Computed values

We ran HSE06 on a nearest-neighbor N_O–Cl_O pair in alpha-Al2O3 (remark: shallow levels aren't counted) and found that its minimum stable defect charge q is 0 e.

We ran HSE06 on Va_Hf in HfO2 (Pca2_1, #29) (remark: v_Hf(-4) may not be converged; v_Hf can rearrange into a lower defect; shallow levels aren't counted) and found that its minimum stable defect charge q is -4 e.